Computed values

According to r²SCAN, sulvanite copper niobium sulfide (P-43m) has a volume of the conventional unit cell (Z = 1) of 165.0 Å³ and a volume per atom of 20.63 Å³.
According to vdW-DF3-opt2, ThNI (P4/nmm) has a unit cell volume of 154.1 Å³ and a number of formula units Z of 2.
At the r2SCAN+rVV10 level, monoclinic silver orthothioantimonite (P21/c) shows a cell volume (28 atoms) of 598.9 Å³ and a volume per atom of 21.39 Å³.
At the GGA-PBE level, rhombohedral Na2TaNbS6 (R3) shows a unit-cell volume (hexagonal axes) of 656.2 Å³ and a number of formula units Z of 3.
At the GGA-PBEsol level, Ta2NbV2 (Amm2) shows a conventional cell volume of 315.9 Å³, a number of atoms in the cell of 20 and a volume per atom of 15.80 Å³.
According to MS-B86bl, BaHSeI (P63mc) has a volume of the conventional unit cell (Z = 2) of 306.8 Å³.
At the r²SCAN level, monoclinic Mg2PbSeS2 (C2/m) shows a unit cell volume (Z = 4) of 515.2 Å³ and a volume per atom of 21.47 Å³.
According to PET-MAD-S 1.6 (machine-learned potential), Au2CuSb (P4/mmm) has a unit cell volume of 73.16 Å³ and a number of formula units Z of 1.
According to r2SCAN+rVV10, tetragonal Ag2MgGeSe4 (I-4) has a volume of the unit cell (Z = 2) of 406.7 Å³.
According to r2SCANh, orthorhombic Cs2CdBeAu2Te4 (C222) has a cell volume V of 708.6 Å³, a number of atoms in the cell of 20 and a volume per atom of 35.43 Å³.
At the BLYP level, Rh (Fm-3m) shows a unit cell volume of 59.28 Å³ and a number of atoms in the cell of 4.
At the r2SCAN+rVV10 level, monoclinic Ba2ZnCl6 (P21/c) shows a cell volume V (Z = 2) of 462.8 Å³ and a volume per atom of 25.71 Å³.